First-principles data

Formula	Space group	Theory	Remark	Magnetic moment [μB per formula unit]
trigonal RaSi4O9	P321, #150	r2SCAN	-	0.00
rhombohedral MgFeO3	R-3, #148	LDA	other calculations of this phase find no net moment	2.0